DFT results

Compound; Space group; System; Theory; Remark; Result
glassy In0.1429Ga0.1429Zn0.1429O0.5714; -; point defect Ca_Zn, ⟨…⟩ over sites; DFT (r2SCAN); "the same calculation in HSE06 failed its lab check; a learned potential made the glass"; (+1/0) donor level above the valence band -0.04 eV
Cs2I4O11; P21/c; point defect Na_Cs, Wyckoff 4e, x = 0.12, y = 0.25, z = 0.06; hybrid DFT (HSE06); -; "(+4/0) transition level above the valence band 1.06 eV; (+4/0) transition level below the conduction band 3.27 eV; (0/−2) transition level above the valence band 2.90 eV; (0/−2) transition level below the conduction band 1.43 eV"